DFT results

Crystal; Space group; Functional; Result
Ga4Al3P4As3; R3m; r2SCAN; "volume of the conventional unit cell (hexagonal axes) 898.3 Å³; number of atoms in the cell 42"
CaCdO2; R-3m; r2SCAN; "conventional cell volume (hexagonal axes) 159.7 Å³; number of formula units Z 3"
Cu3Au-type MnNi3; -; PET-OMat-S (machine-learned potential); "unit cell volume 44.99 Å³; number of formula units Z 1"
TiCu2Ga; F-43m; TM; "unit-cell volume 211.2 Å³; number of atoms in the cell 16"
Sr2SiO3Br2; I4/m; r2SCAN; "cell volume V 1270 Å³; number of formula units Z 8"
HfNbLiCuSn4; Pmm2; PET-OMat-S (machine-learned potential); "cell volume V 158.4 Å³; number of formula units Z 1; volume per atom 19.81 Å³"
AgCuBr4; P-1; r2SCAN+rVV10; cell volume (12 atoms) 309.7 Å³
Ba2Sr4Bi3O2; I4/mmm; WC; "unit-cell volume 701.8 Å³; number of formula units Z 2"
Pb4O2SeTe; P2/m; PBE; "unit cell volume (Z = 1) 196.5 Å³; volume per atom 24.56 Å³"
ScNi2P2; I4/mmm; PBEsol; "unit cell volume 127.1 Å³; number of formula units Z 2"
LaSc2N3; P21/m; r2SCAN; "volume of the conventional unit cell (Z = 12) 1087 Å³; volume per atom 15.10 Å³"
Li3Te2; P4/nmm; r2SCAN; "unit cell volume 236.8 Å³; number of formula units Z 2"
Ti3Ga; I4/mmm; PET-OMAD-S (machine-learned potential); "cell volume 125.8 Å³; number of formula units Z 2; volume per atom 15.73 Å³"
ZnInAsTe; Pmn21; r2SCAN+rVV10; unit cell volume (Z = 2) 225.0 Å³
Sc5HfIn3; P63/mcm; r2SCAN; volume of the unit cell (18 atoms) 409.0 Å³
Cs3RbAs4O8; Pm; MACE-MPA-0+D3(BJ) (machine-learned potential); "cell volume V 352.4 Å³; number of formula units Z 1"